## La2NBr2F [Ibam, #72]
r2SCAN results
first peak position above the first inflection point: 3.2 eV